Computed values

Calculations on a selenium-for-oxygen substitution in orthorhombic HfO2 [Pca21] (site 4a at 0.13 0.43 0.36) with DD-RSH-CAM yield a transition level (2+/4+) above E_v of 1.99 eV, a transition level (2+/4+) below E_c of 5.20 eV, a transition level (0/2+) above E_v of 2.80 eV and a transition level (0/2+) below E_c of 4.39 eV.
With r²SCAN+rVV10 with HSE06 band edges, we obtain for a fluorine-for-sulfur substitution in triclinic RbSbS2 [P-1] (site 2i at 0.33 0.98 0.37) a transition level (-/+) above E_v of 1.64 eV and a transition level (-/+) below E_c of 1.05 eV.
Calculations on a cadmium-site vacancy in orthorhombic Cd2SiAs4 [Pnma] with r²SCAN with HSE06 band edges (remark: further charges may be stable) yield an acceptor ionization energy (-/0) of 0.02 eV, an acceptor level (-/0) below E_c of 0.75 eV, a double acceptor level (2-/-) above E_v of 0.08 eV and a double acceptor level (2-/-) below E_c of 0.69 eV.
With HSE, we obtain for a magnesium-for-aluminum substitution in cubic ordered In0.75Al0.25As [P-43m] an acceptor ionization energy (-/0) of 0.04 eV and an acceptor level (-/0) below E_c of 0.99 eV.